DFT results

- orthorhombic CuSc₃O(010) surface (Cmcm), outermost layer Sc, subsurface 2 O and, on the other side, outermost layer 2 Sc, subsurface 2 Cu: r2SCAN mean surface energy γ 1.60 J/m², average isotropic surface stress (positive = tensile) 1.6 N/m
- VCr2AlB4 (Pmmm), (010) surface, ending in VCr2 over AlB4 and, on the other side, ending in AlB4 over VCr2: r2SCAN mean surface energy γ 3.34 J/m², average isotropic surface stress (positive = tensile) 0.9 N/m
- rhombohedral Zr₄MgC₃(0001) surface (R3̄m), outermost layer Mg, subsurface Zr and, on the other side, outermost layer Zr, subsurface C: r2SCAN mean surface energy γ 1.31 J/m², average isotropic surface stress (positive = tensile) 0.4 N/m
- tetragonal tricopper silicide(001) surface (I4/mmm), outermost layer CuSi, subsurface 2 Cu and, on the other side, outermost layer 2 Cu, subsurface CuSi: r2SCAN mean surface energy γ 1.63 J/m², average isotropic surface stress (positive = tensile) 1.2 N/m
- tetragonal Al₈Fe₄Y(110) surface (I4/mmm), outermost layer 2 Fe, subsurface 2 Al and, on the other side, outermost layer 2 Al, subsurface 2 Al and YFe₂: r2SCAN mean surface energy γ 1.98 J/m², average isotropic surface stress (positive = tensile) 0.8 N/m
- cubic AlTi₃C(111) surface (Pm3̄m), outermost layer C, subsurface Ti₃Al and, on the other side, outermost layer Ti₃Al, subsurface C: r2SCAN mean surface energy γ 2.68 J/m², average isotropic surface stress (positive = tensile) 1.3 N/m
- CrFeCoGe (Imm2), (011) surface, ending in Co over Cr and, on the other side, ending in Ge over Fe: r2SCAN mean surface energy γ 2.32 J/m², average isotropic surface stress (positive = tensile) 0.8 N/m
- Ni4Au2Si7 (C2/m), (001) surface, ending in Si over Au and, on the other side, ending in Au over Ni: r2SCAN mean surface energy γ 1.66 J/m², average isotropic surface stress (positive = tensile) 1.1 N/m
- monoclinic ordered GeTe₀.₅Se₀.₅(100) surface (Pm), outermost layer Ge, subsurface Se and, on the other side, outermost layer Te, subsurface Ge: r2SCAN+rVV10 mean surface energy γ 0.56 J/m², average isotropic surface stress (positive = tensile) 0.5 N/m
- monoclinic FeNF₂(100) surface (C2/m), outermost layer N, subsurface N and, on the other side, outermost layer 2 F, subsurface 2 Fe: r2SCAN+U+rVV10 mean surface energy γ 0.067 J/m², cleavage energy Ecl 8.3 meV/Å^2, average isotropic surface stress (positive = tensile) 0.0 N/m
- orthorhombic Cu₃Ba₂O₅(011) surface (Immm), outermost layer O, subsurface Cu and, on the other side, outermost layer Ba, subsurface O: r2SCAN mean surface energy γ 0.98 J/m², average isotropic surface stress (positive = tensile) 2.0 N/m
- Zr3O (P6322), (10-10) surface, ending in Zr2O over Zr2O and, on the other side, ending in 2 Zr over Zr2O: r2SCAN mean surface energy γ 1.89 J/m², average isotropic surface stress (positive = tensile) 1.8 N/m
- triclinic TeS(011̄) surface (P1), outermost layer TeS, subsurface S and, on the other side, outermost layer S, subsurface Te: r2SCAN+rVV10 mean surface energy γ 0.37 J/m², average isotropic surface stress (positive = tensile) 0.1 N/m
- tetragonal AgMg₃Ca₄(100) surface (P4/mmm), outermost layer 4 Ca, subsurface Mg₃Ag and, on the other side, outermost layer Mg₃Ag, subsurface 4 Ca: r2SCAN mean surface energy γ 0.73 J/m², average isotropic surface stress (positive = tensile) 0.6 N/m
- La3Ni3Si7 (Amm2), (001) surface, ending in half a plane of La over Ni and, on the other side, ending in half a plane of La over Si and 2 Si: r2SCAN mean surface energy γ 1.57 J/m², average isotropic surface stress (positive = tensile) 0.6 N/m
- orthorhombic Al₄CuPdY₂(100) surface (Amm2), outermost layer a half layer of Al, subsurface YCu and, on the other side, outermost layer a half layer of Al, subsurface Al and YPd: r2SCAN mean surface energy γ 1.63 J/m², average isotropic surface stress (positive = tensile) 0.9 N/m
- monoclinic Pd₃SrBa₇(110) surface (Cm), outermost layer BaSr, subsurface 2 Ba and, on the other side, outermost layer Pd, subsurface 2 Ba: r2SCAN+rVV10 mean surface energy γ 0.48 J/m², average isotropic surface stress (positive = tensile) 0.0 N/m
- half-Heusler PtGdSb(111) surface, outermost layer Sb, subsurface Pt and, on the other side, outermost layer Gd, subsurface Pt: r2SCAN mean surface energy γ 1.44 J/m², average isotropic surface stress (positive = tensile) 1.0 N/m
- tetragonal dihafnium silicide(110) surface (I4/mcm), outermost layer 2 Hf, subsurface Hf and, on the other side, outermost layer Hf, subsurface 2 Si: r2SCAN mean surface energy γ 2.66 J/m², average isotropic surface stress (positive = tensile) 1.5 N/m
- L12 AgPt₃(100) surface (Pm3̄m), outermost layer PtAg, subsurface 2 Pt and, on the other side, outermost layer 2 Pt, subsurface PtAg: r2SCAN mean surface energy γ 1.82 J/m², average isotropic surface stress (positive = tensile) 2.8 N/m
- tetragonal Ir₂NbTiLa(101) surface (I4̄m2), outermost layer a half layer of La, subsurface Ti and, on the other side, outermost layer a half layer of La, subsurface Nb: r2SCAN mean surface energy γ 1.91 J/m², average isotropic surface stress (positive = tensile) 2.3 N/m
- Ba3CaZn2 (P4mm), (100) surface, ending in BaCaZn over Ba2Zn and, on the other side, ending in Ba2Zn over BaCaZn: r2SCAN mean surface energy γ 0.55 J/m², average isotropic surface stress (positive = tensile) 0.1 N/m
- HfTi2O (Cmmm), (010) surface, ending in Ti over Ti and, on the other side, ending in HfO over Ti: r2SCAN mean surface energy γ 2.54 J/m², average isotropic surface stress (positive = tensile) 1.5 N/m
- hexagonal Ru₃LaSi₂(112̄1) surface (P6/mmm), outermost layer Ru, subsurface LaRu₂Si₂ and, on the other side, outermost layer LaRu₂Si₂, subsurface Ru: r2SCAN mean surface energy γ 1.76 J/m², average isotropic surface stress (positive = tensile) 1.7 N/m
- orthorhombic NiNbGe(100) surface (Pnma), outermost layer Ni, subsurface Ge and, on the other side, outermost layer Nb, subsurface Nb: r2SCAN mean surface energy γ 2.44 J/m², average isotropic surface stress (positive = tensile) 2.7 N/m
- rhombohedral Al₇Ag₂Sr₃(0001) surface (R3̄m), outermost layer Al, subsurface Sr and, on the other side, outermost layer Sr, subsurface 3 Al: r2SCAN mean surface energy γ 0.84 J/m², average isotropic surface stress (positive = tensile) 1.5 N/m
- tetragonal InPd₂Ca₅(110) surface (I4/mcm), outermost layer Pd, subsurface 2 Ca and, on the other side, outermost layer Ca₄Pd₂, subsurface Pd: r2SCAN mean surface energy γ 0.84 J/m², average isotropic surface stress (positive = tensile) 0.0 N/m
- rhombohedral Ni₆Nb₇(101̄1) surface (R3̄m), outermost layer Nb, subsurface 2 Ni and, on the other side, outermost layer Nb, subsurface Ni: r2SCAN mean surface energy γ 2.59 J/m², average isotropic surface stress (positive = tensile) 3.3 N/m
- orthorhombic IrMnSi(001) surface (Pnma), outermost layer Mn, subsurface Si: r2SCAN mean surface energy γ 2.04 J/m², average isotropic surface stress (positive = tensile) 0.4 N/m
- tetragonal InVTi₂(101) surface (P4/mmm), outermost layer V, subsurface Ti and, on the other side, outermost layer Ti, subsurface In: r2SCAN mean surface energy γ 1.88 J/m², average isotropic surface stress (positive = tensile) 0.8 N/m
- monoclinic lithium metaarsenate(100) surface (C2/c), outermost layer a half layer of Li, subsurface O: r2SCAN mean surface energy γ 0.44 J/m², average isotropic surface stress (positive = tensile) -0.4 N/m
- hexagonal Ir₂B₃(0001) surface (P6₃/mmc), outermost layer Ir, subsurface B and, on the other side, outermost layer B, subsurface Ir: r2SCAN mean surface energy γ 2.63 J/m², average isotropic surface stress (positive = tensile) -3.0 N/m